compound, space group, system, theory, remark, result
K2SrSnCl6, R3, "sodium replacing potassium (site 2 of 2), 1/6 substitution", MACE-MPA-0 (machine-learned potential), -, substitution energy E_sub 0.44 eV
TaNbRuCo3, R3m, "(11-20) biaxial strain, ε = +1.6%", r²SCAN, -, calculated energy gap 0.00 eV
Sr3Mn2WO9, P-3m1, -, r2SCAN+U, -, Drude plasma energy ħΩ_p 0.79 eV; r.m.s. Fermi speed 3.45 ×10⁵ m/s; minimum plasma frequency 0.49 eV; Drude plasma energy (maximum over directions) 0.90 eV
Ba3Ge2B6O16, P-1, -, r²SCAN, -, hole Fröhlich coupling constant 9.6; Fröhlich α for electrons 3.2
Ba3Te2O9, P63/mmc, "interstitial hydrogen, growth conditions most conducive to defect formation", r2SCAN with HSE06 band edges, -, defect formation energy E^f for a mid-gap Fermi level 0.32 eV
beta-TaON, P21/c, Ni on Ta's site, HSE06, further charges may be stable, (2-/3-) level relative to the valence band maximum 1.73 eV; (2-/3-) level's depth below the conduction band minimum 1.42 eV
La2O2S, P63/mmc, -, r²SCAN, -, magnitude of the O quadrupole coupling constant 0.597 MHz; highest zero-field quadrupole resonance frequency of the O nuclei 0.179 MHz; main component V_zz of the EFG tensor at S 1.58 ×10²¹ V/m²; asymmetry parameter η of the S EFG tensor 0.00; magnitude of the S quadrupole coupling constant 2.66 MHz; highest zero-field quadrupole resonance frequency of the S nuclei 1.33 MHz
SrCu3O4, Cmmm, at 600 K, r²SCAN, -, frequency ω at which the normalized cumulative κ_L of 100 nm grains reaches 50% 100 cm^-1; frequency ω at which the normalized cumulative κ_L of 100 nm grains reaches 90% 272 cm^-1
CsFe2Se3, Cmcm, -, r2SCAN+rVV10, -, E_above_hull 0.0 meV per atom; cohesive energy (E_coh) 3.94 eV/atom; D_calc 4.85 g/cm^3
Y2Rh3PtIn2, P3m1, -, r²SCAN, -, density of states at the Fermi level 0.52 per eV per atom
half-Heusler LuNiSb, F-43m, -, r²SCAN, signs depend on the cell's orientation, electrooptic constant r41 2.40 pm/V
NaAuIn2, Cmcm, -, r²SCAN, -, DOS(E_F) (with SOC) 0.30 per eV per atom
TiFe6Si5, Immm, -, r²SCAN, -, Drude plasma energy ħΩ_p 0.63 eV; r.m.s. Fermi speed 2.30 ×10⁵ m/s; ρ_0λ product 425 ×10⁻¹⁶ Ω m²; minimum plasma frequency 0.34 eV; Drude plasma energy (maximum over directions) 0.74 eV; ρλ product along the best axis 336 ×10⁻¹⁶ Ω m²
Y6Si2AsSe3, C2/m, -, r²SCAN, -, interband contribution to ε_2 at 3 eV 8.0; interband contribution to ε_2 at 5 eV 7.1
LiMgZnCoMn2O8, P43, -, HSE06, -, net magnetization 0.43 μB per atom
SrNb2O4, Pbcm, electron transport, r2SCAN + SOC, -, highest power factor normalised by the relaxation time at 300 K 18 ×10¹⁰ W/(m K² s); highest power factor normalised by the relaxation time at 600 K 34 ×10¹⁰ W/(m K² s); highest power factor normalised by the relaxation time at 900 K 45 ×10¹⁰ W/(m K² s)
RhCu, Pm-3m, -, HSE06, -, mean atomic volume 12.9 Å³/atom
MgNiPt4Ga2, P4/mmm, -, r²SCAN, -, Ga 4p electron count per atom (filled states) 2.5; E_F-referenced center of mass of the occupied Ga 4p partial DOS -4.60 eV
VW2, Fmmm, -, r²SCAN, -, interband contribution to ε_2 at 0.5 eV 44; interband contribution to ε_2 at 0.75 eV 31; interband contribution to ε_2 at 1 eV 30; interband contribution to ε_2 at 1.25 eV 33; interband contribution to ε_2 at 1.5 eV 32; interband contribution to ε_2 at 2 eV 24
MgAgAu2, I4/mmm, -, PBEsol + SOC, -, maximum phonon energy 29 meV
Sr2Ga2Sn3, C2/m, -, r²SCAN, -, Sr 4d projected DOS at the Fermi level (states/eV per Sr atom) 0.29; Ga 4s projected DOS at the Fermi level (states/eV per Ga atom) 0.044; Ga 4p projected DOS at the Fermi level (states/eV per Ga atom) 0.20; Sn 5s projected DOS at the Fermi level (states/eV per Sn atom) 0.049; Sn 5p projected DOS at the Fermi level (states/eV per Sn atom) 0.30
(100)-oriented Rb2NaMnF6 surface, I4/mmm, 11.7 Å thick layer, r2SCAN+rVV10, -, maximum site-projected spin moment 3.428 Bohr magnetons
(01-12)-oriented Cr2(CN2)3 surface, R-3c, terminated by N over C, r²SCAN, -, site-projected magnetic moment of the outermost Cr atoms 2.44 Bohr magnetons
monoclinic NaNiO2, -, -, HSE06, -, net magnetization 0.00 μB per atom